Calculated properties

1. K3Au3Bi2 (R-3m): r²SCAN + spin-orbit coupling r2SCAN band gap with spin-orbit coupling 0.55 eV
2. Ba3Bi2O (Pbam): r²SCAN + spin-orbit coupling r2SCAN band gap with spin-orbit coupling 0.22 eV
3. Rb2Yb2SbP (P4mm): r²SCAN + spin-orbit coupling r2SCAN band gap with spin-orbit coupling 0.00 eV
4. Sr₂CeCu₂Se₅ (#12): r²SCAN + spin-orbit coupling r2SCAN band gap with spin-orbit coupling 0.17 eV
5. C₃H₅CdNO₂S (#19): r²SCAN + spin-orbit coupling r2SCAN band gap with spin-orbit coupling 3.76 eV
6. La₃PO₃ (#12): r²SCAN + spin-orbit coupling r2SCAN band gap with spin-orbit coupling 1.45 eV
7. Rb2ThBr2Cl4 (I4/mmm): r²SCAN + spin-orbit coupling r2SCAN band gap with spin-orbit coupling 4.73 eV
8. Fr₄Br₃Cl (#221): r²SCAN + spin-orbit coupling r2SCAN band gap with spin-orbit coupling 4.26 eV
9. CaCd₂F₆ (#136): r²SCAN + spin-orbit coupling r2SCAN band gap with spin-orbit coupling 4.57 eV
10. Ba₂MgS₂Br₂ (#139): r²SCAN + spin-orbit coupling r2SCAN band gap with spin-orbit coupling 2.95 eV
11. CsRb₂CaBr₅ (#71): r²SCAN + spin-orbit coupling r2SCAN band gap with spin-orbit coupling 4.60 eV
12. Cs3K3CdCl8 (R-3m): r²SCAN + spin-orbit coupling r2SCAN band gap with spin-orbit coupling 4.68 eV